{"formula": "HfFe8Al3", "sg": "P3m1", "xc": "r2SCAN", "hafnium 5d density of states at the Fermi energy per eV per hafnium atom": 0.33, "iron 3d density of states at the Fermi energy per eV per iron atom": 0.52, "aluminum 3p density of states at the Fermi energy per eV per aluminum atom": 0.20}
{"formula": "MgFe3(P2O7)2", "sg": "P21/c", "xc": "r2SCAN+U", "saturation magnetization [T]": 0.19}
{"formula": "lonsdaleite germanium", "xc": "HSE06", "calculated minimum direct band gap [eV]": 0.39, "calculated energy gap including spin-orbit interaction [eV]": 0.28}
{"formula": "tetragonal ordered GaSb0.75As0.25", "sg": "I-42m", "xc": "r2SCAN + spin-orbit coupling", "remark": "The undoped crystal's own electrons and holes change the coefficient by 10 μV/K or more up to 10¹⁸ per cm³ at 600 K and up to 10¹⁹ at 900 K, and the second set's often at heavier doping and lower temperature too. Those values, of which some even have their sign reversed, hang on the gap, and on giving electrons and holes the same relaxation time. r2SCAN usually makes a gap too narrow. HSE06 gives these bands a gap of 0.73 eV", "intrinsic a-axis conductivity normalised by the relaxation time τ at 300 K [×10¹⁸ per Ω m s]": 0.0013, "intrinsic a-axis conductivity normalised by the relaxation time τ at 600 K [×10¹⁸ per Ω m s]": 0.10, "intrinsic a-axis conductivity normalised by the relaxation time τ at 900 K [×10¹⁸ per Ω m s]": 0.65, "σc/τ (undoped, 300 K) [×10¹⁸ per Ω m s]": 0.0012, "σc/τ (undoped, 600 K) [×10¹⁸ per Ω m s]": 0.10, "σc/τ (undoped, 900 K) [×10¹⁸ per Ω m s]": 0.60}